According to DFT-r2SCAN, a neutral Ir vacancy in ThIrAl (P-62m) (site 2d at 1/3 2/3 0.5, Ir-rich) has a ΔEf of 2.73 eV. At the DFT-r2SCAN level, Mg4Pd5Sn (P4/mmm) shows a volume-normalized absorption cross section of a small nanosphere in water (400–700 nm) of 33 μm²/μm³ and a volume-normalized absorption cross section of a small nanosphere in water (700–1350 nm) of 2.7 μm²/μm³. According to DFT-r2SCAN, ordered Ba0.5Ca0.5Mg (P4/mmm, no. 123) has a second-order elastic constant C11 of 27.3 GPa, a second-order elastic constant C12 of 17.5 GPa, a second-order elastic constant C13 of 15.4 GPa, a second-order elastic constant C33 of 33.0 GPa, a second-order elastic constant C44 of 17.9 GPa and a second-order elastic constant C66 of 24.1 GPa. According to r2SCAN+rVV10, BaYCuSe3 (Cmcm) (at 600 K) has a median phonon MFP for thermal transport of 9.0 nm, a median heat-carrier speed of 2.0 km/s and a median phonon lifetime (heat-carrying modes) of 4.9 ps. At the r2SCAN with spin–orbit coupling level, electrons in elpasolite Rb2KGaF6 (Fm-3m) shows a S (600 K, doping 1e+18 cm⁻³) of -497 μV/K, a S (600 K, doping 1e+19 cm⁻³) of -301 μV/K and a S (600 K, doping 1e+20 cm⁻³) of -126 μV/K. At the DFT-HSE06 level, a slab model of the (110) surface of Ir5CoAl4 (about 8 Å thick, with Rh for the outermost Co) (remark: doubtful: the cells may be in different spin or electronic states, so their differences needn't come from the stated change) shows a net magnetization of 0.18 Bohr magnetons per atom. At the DFT-r2SCAN level, the beta-Sn2P2O7(010) surface (P-1, no. 2) (terminated by half a plane of O over Sn) shows a surface energy of 0.30 J/m². At the DFT-r2SCAN level, Ba3LaAg4 (Pm, no. 6) (remark: metallic, and in good metals electrons carry most of the heat) shows a B/G of 2.88, a longitudinal sound velocity of 2.59 km/s, a transverse acoustic velocity of 1.26 km/s, a mean sound speed of 1.42 km/s, a T_Debye of 130 K and a lower limit of lattice thermal conductivity of 0.27 W/(m·K). At the DFT-r2SCAN level, Cu2ZrTeSeS (C2/m, no. 12) shows an unscreened plasma frequency of 0.37 eV, a square root of the mean-square Fermi velocity of 1.66 ×10⁵ m/s, a resistivity–mean free path product (ρλ) of 661 ×10⁻¹⁶ Ω m², a minimum plasma frequency of 0.19 eV, a largest intraband plasma frequency of 0.54 eV and a best-axis ρλ of 337 ×10⁻¹⁶ Ω m². According to DFT-r2SCAN, AgAu2Zn6 (C2/m, no. 12) (remark: elastically unstable) has a second-order elastic constant C46 of 32.1 GPa. According to GW (G0W0 from r2SCAN), HfZrO4 (P21/c) has a calculated smallest direct gap of 5.90 eV, a quasiparticle renormalization factor Z at the VBM of 0.77, a Z factor at the conduction band edge of 0.82, a calculated band-gap energy (incl. SOC) of 5.88 eV and a calculated minimum direct band gap with spin-orbit coupling of 5.88 eV. According to RS-DDH, AlBAs2 (P-4m2, no. 115) (-0.5% biaxial strain in the (001) plane) has a calculated band gap of 1.12 eV. According to DFT-PBEsol, AgMnTiS4 (Imma, no. 74) has a volume per atom of 18.3 Å³ per atom. At the DFT-r2SCAN level, In2NpO6 (P42/mnm, no. 136) shows an energy above the ground-state hull of 4 meV atom⁻¹, a cohesive energy Ec of 5.26 eV atom⁻¹, a mass density of 7.76 g/cm3 and a formation enthalpy with spin-orbit coupling of -2.376 eV atom⁻¹. At the GW (G0W0 from HSE06) level, ordered PbZnS1.5Te0.5 (P3m1, no. 156) shows a calculated minimum direct energy gap of 1.746 eV. At the AMSET without the carriers' screening of phonons (r2SCAN's bands fitted to HSE06's, with spin-orbit coupling) level, In16O17 (Cm) (temperature: 900, bands: hse06, carriers: electrons, doping: 19) shows an n-type Seebeck coefficient S (10¹⁹ cm⁻³, 900 K, AMSET) of -249 μV/K, an n-type PF_max at 900 K calculated with AMSET of 3.3 μW/(cm K²), a maximum n-type power factor along the best axis at 900 K (AMSET) of 4.8 μW/(cm K²), a ratio of the maximum n-type power factor along the best axis to the worst-axis power factor at the same carrier concentration (AMSET, 900 K) of 1.9 and a maximum n-type thermoelectric figure of merit at 900 K for an assumed κL of 0.24. At the DFT-r2SCAN level, HgZnSiO4 (I-4, no. 82) shows a mass density of 6.02 g/cm3, a decomposition energy (negative if stable) of 55 meV atom⁻¹ and a cohesive energy Ec of 4.41 eV atom⁻¹. According to DFT-r2SCAN, Zn5Ga16Sn3SbAs23 (P1) has a volume per atom of 23.6 Å³ per atom. According to r2SCAN+rVV10, Ba3Ag4Bi4 (Immm, no. 71) has a Ba 5d contribution to N(EF) in states per eV per Ba atom of 0.14, an Ag 4d contribution to N(EF) in states per eV per Ag atom of 0.031, a Bi 6s contribution to N(EF) in states per eV per Bi atom of 0.010 and a Bi 6p contribution to N(EF) in states per eV per Bi atom of 0.26. At the DFT-r2SCAN level, LaNi4Sn12 (Im-3, no. 204) shows an unscreened plasma frequency of 3.33 eV, a square root of the mean-square Fermi velocity of 5.06 ×10⁵ m/s and a resistivity–mean free path product (ρλ) of 24.1 ×10⁻¹⁶ Ω m². According to DFT-r2SCAN, Ti6C4Sb (Cmcm, no. 63) has a minimum titanium–carbon bond distance d_min of 2.05 Å and a minimum titanium–antimony bond distance d_min of 2.70 Å. At the DFT-r2SCAN level, PtSi3P2 (P1, no. 1) shows a volume per atom of 17.1 Å³ per atom. According to DFT-r2SCAN, Sc6P3SeS2 (C2/m, no. 12) has a maximum ρλ over the transport axes of 20.7 ×10⁻¹⁶ Ω m². At the r2SCAN+U level, NiSbF5 (P-1, no. 2) shows an average vibrational frequency of the nickel atoms of 230 1/cm, an average vibrational frequency of the antimony atoms of 149 1/cm and an average vibrational frequency of the fluorine atoms of 289 1/cm. According to DFT-r2SCAN, SrLaGa3 (Cmcm) has an unscreened plasma frequency of 2.64 eV, a square root of the mean-square Fermi velocity of 3.70 ×10⁵ m/s, a resistivity–mean free path product (ρλ) of 27.9 ×10⁻¹⁶ Ω m², a minimum plasma frequency of 1.18 eV, a largest intraband plasma frequency of 3.29 eV and a best-axis ρλ of 18.2 ×10⁻¹⁶ Ω m². At the DFT-r2SCAN level, the Fe2Pd3Au(100) surface (P4/mmm, no. 123) (terminated by 3 Pd over Fe2Au) shows a work function φ of 4.30 eV. At the DFT-r2SCAN level, the Sr16GaRh7Ta8O48(101) surface (I4/m, no. 87) shows a surface energy of 1.69 J/m². At the DFT-r2SCAN level, Li3CrO4Cl (P4/nmm, no. 129) shows a valence-band hole effective mass within the ab plane of 5.4 m_0 and a m*h,∥c of 3.8 m_0. According to r2SCAN+rVV10, Pt(111) [Fm-3m] deposited on HfS3(001) [P21/m] has a shortest distance across the interface of 2.29 Å and an interfacial dipole of 0.813 eV. At the DFT-r2SCAN level, ordered Zr0.5Ti0.5Fe (Fm-3m, no. 225) shows a minimum titanium–iron bond distance d_min of 2.70 Å and a minimum zirconium–iron bond distance d_min of 2.70 Å. At the DFT-PBEsol level, RuCuAl2 (P63mc, no. 186) shows a softest optical mode frequency at q = 0 (negative if unstable) of 71.96 1/cm, a phonon-limited basal-plane resistivity at 300 K of 21.57 μΩ-cm, a phonon-limited electrical resistivity ρc at 300 K of 32.47 μΩ-cm, a λe-ph of 0.531 and a 300 K electron mean free path of 5.324 nm. According to r2SCAN+rVV10, amorphous 53.8Ta2O5–46.2TiO2 (mol%) (remark: a learned potential made the glass) has a k_min(300 K) in the Cahill-Pohl model of 0.82 W/(m·K), a high-temperature limit of the Cahill-Pohl minimum thermal conductivity of 0.90 W/(m·K), a longitudinal speed of sound of 4.34 km/s and a transverse speed of sound of 2.33 km/s.